Computed values

formula  method  remark  result
film of tetragonal Pt$_{3}$Ge (112) on cubic NbC (100)  r2SCAN+rVV10  -  work of separation 2.51 J/m²; closest atomic contact across the interface 1.99 angstrom; work function difference (film minus the substrate) 1.22 eV
P42/mnm RuO2(110) on Fm-3m ScSe(100)  r2SCAN+rVV10  -  work of separation 3.82 J/m²; closest atomic contact across the interface 1.97 angstrom; work function difference (film minus the substrate) 2.47 eV
Re (0001)/rock salt-type NbC (110)  r2SCAN+rVV10  -  work of separation 5.51 J/m²; work of adhesion W$_{ad}$ (at most 2γ_metal) 5.51 J/m²; contact angle (CA) 44 °; interfacial separation 2.04 angstrom
P-3m1 Ba5Nb4O15(0001) on Fddd Ag2SeO4(001)  r2SCAN+rVV10  -  work of separation 0.68 J/m²; closest atomic contact across the interface 2.35 angstrom; interface dipole Δ -3.48 eV
film of orthorhombic ScSi (010) on orthorhombic Zr$_{2}$Se (110), coincidence cell 2  r2SCAN+rVV10  -  work of separation 2.34 J/m²; closest atomic contact across the interface 2.62 angstrom; work function difference (film minus the substrate) -0.857 eV
film of cubic ZnTe (100) on tetragonal CdSnAs$_{2}$ (100), coincidence cell 3  r2SCAN+rVV10  -  work of separation 1.31 J/m²; minimum atom–atom separation across the interface 2.41 angstrom
film of layered LiNbO$_{2}$ (0001) on orthorhombic Si$_{2}$CN$_{4}$ (100)  r2SCAN+rVV10  -  work of separation 0.740 J/m²; closest atomic contact across the interface 1.95 angstrom; interface dipole Δ -3.05 eV
film of hexagonal Ti$_{2}$InN (0001) on cubic BaS (100), coincidence cell 2  r2SCAN+rVV10  this method failed a lab check: work of separation  work of separation 1.27 J/m²
film of orthorhombic CaCl$_{2}$ (010) on orthorhombic Zn$_{2}$SnO$_{4}$ (100) [spinel (110)]  r2SCAN+rVV10  -  work of separation 1.04 J/m²; closest atomic contact across the interface 2.21 angstrom; interface dipole Δ 2.31 eV
Mo (110)/FeSi-type RhSi (001)  r2SCAN+rVV10  -  work of separation 4.20 J/m²; work of adhesion W$_{ad}$ (at most 2γ_metal) 4.20 J/m²; contact angle (CA) 76 °; interfacial separation 1.99 angstrom
film of cubic YMg (111) on hexagonal Ti$_{2}$AlC (0001)  r2SCAN+rVV10  -  work of separation 2.80 J/m²; closest atomic contact across the interface 2.88 angstrom; work function difference (film minus the substrate) -1.54 eV
film of hexagonal WS$_{2}$ (0001) on orthorhombic SrSi$_{6}$N$_{8}$ (010)  r2SCAN+rVV10  -  work of separation 0.302 J/m²; closest atomic contact across the interface 3.13 angstrom; interface dipole Δ 0.0131 eV
film of monoclinic HfSe$_{3}$ (101) on orthorhombic ZnSb (100)  r2SCAN+rVV10  -  work of separation 0.332 J/m²; closest atomic contact across the interface 2.44 angstrom; interface dipole Δ 0.489 eV
film of antifluorite Na$_{2}$Te (111) on cubic SrO (100)  r2SCAN+rVV10  -  work of separation 0.378 J/m²; closest atomic contact across the interface 2.35 angstrom; interface dipole Δ 0.00920 eV
film of rhombohedral RbErS$_{2}$ (10$\bar{1}$1) on hexagonal AlN (10$\bar{1}$0)  r2SCAN+rVV10  -  work of separation 0.822 J/m²; closest atomic contact across the interface 2.23 angstrom; interface dipole Δ -2.08 eV
film of 3C-Ag (100) on cubic Sc$_{3}$InN (100)  r2SCAN+rVV10  -  work of separation 2.02 J/m²; closest atomic contact across the interface 2.60 angstrom; work function difference (film minus the substrate) 0.896 eV
film of cubic BAs (110) on orthorhombic perovskite BaTiO$_{3}$ (100), coincidence cell 3  r2SCAN+rVV10  -  work of separation 0.750 J/m²; closest atomic contact across the interface 1.39 angstrom; interface dipole Δ 0.612 eV
film of cubic Na$_{2}$Se (110) on cubic Si (110)  r2SCAN+rVV10  -  work of separation 0.882 J/m²; closest atomic contact across the interface 2.44 angstrom; interface dipole Δ -2.31 eV
Cr (110)/orthorhombic perovskite-type LaScO$_{3}$ (100)  r2SCAN+rVV10  this method failed a lab check: a work of adhesion's change between two substrates  work of separation 2.12 J/m²; work of adhesion W$_{ad}$ (at most 2γ_metal) 2.12 J/m²; contact angle (CA) 109 °
Fe (110)/spinel-type ZnGa$_{2}$O$_{4}$ (001)  r2SCAN+rVV10  this method failed a lab check: a work of adhesion's change between two substrates  work of separation 1.73 J/m²; work of adhesion W$_{ad}$ (at most 2γ_metal) 1.73 J/m²; contact angle (CA) 113 °
F-43m BN(100) on R-3c Al2O3(11-23)  r2SCAN+rVV10  -  work of separation 3.22 J/m²; closest atomic contact across the interface 1.45 angstrom; interface dipole Δ 1.76 eV
film of tetragonal Nb$_{5}$Se$_{4}$ (110) on rhombohedral MoS$_{2}$ (0001)  r2SCAN+rVV10  this method failed a lab check: work of separation  work of separation 0.48 J/m²
Fm-3m MgO(100) on Pm-3m ScF3(100)  r2SCAN+rVV10  -  work of separation 0.30 J/m²; closest atomic contact across the interface 2.12 angstrom; interface dipole Δ 0.46 eV
Zn (0001)/rock salt-type NbC (001)  r2SCAN+rVV10  -  work of separation 1.33 J/m²; work of adhesion W$_{ad}$ (at most 2γ_metal) 1.15 J/m²; contact angle (CA) 0 °; interfacial separation 2.57 angstrom
Ce (001)/rock salt-type TiN (001)  r2SCAN+rVV10  -  work of separation 2.12 J/m²; work of adhesion W$_{ad}$ (at most 2γ_metal) 2.12 J/m²; contact angle (CA) 63.3 °; interfacial separation 2.51 angstrom
film of tetragonal Mo$_{2}$N (100) on rhombohedral Al$_{4}$C$_{3}$ (0001)  r2SCAN+rVV10  this method failed a lab check: work of separation  work of separation 2.16 J/m²
Fm-3m Pt(111) on P63/mmc WB2(0001)  r2SCAN+rVV10  -  work of separation 5.30 J/m²; closest atomic contact across the interface 2.56 angstrom; work function difference (film minus the substrate) 0.210 eV
film of hexagonal MoS$_{2}$ (0001) on B3 AlSb (111)B  r2SCAN+rVV10  -  work of separation 0.352 J/m²; closest atomic contact across the interface 2.42 angstrom; interface dipole Δ 0.247 eV
I41/amd Sn(110) on R-3c TeO3(0001)  r2SCAN+rVV10  this method failed a lab check: work of separation  work of separation 3.43 J/m²
film of orthorhombic P (010) on monoclinic ZrO$_{2}$ (11$\bar{1}$)  r2SCAN+rVV10  -  work of separation 0.38 J/m²; closest atomic contact across the interface 2.62 angstrom; interface dipole Δ 0.06 eV
film of tetragonal Ba$_{4}$As$_{2}$O (001) on rhombohedral NaN$_{3}$ (01$\bar{1}$2)  r2SCAN+rVV10  -  work of separation 0.358 J/m²; closest atomic contact across the interface 3.03 angstrom; interface dipole Δ 0.266 eV
film of tetragonal TiSb$_{2}$ (110) on face-centered cubic Al (111)  r2SCAN+rVV10  -  work of separation 1.78 J/m²; closest atomic contact across the interface 2.71 angstrom; work function difference (film minus the substrate) 0.50 eV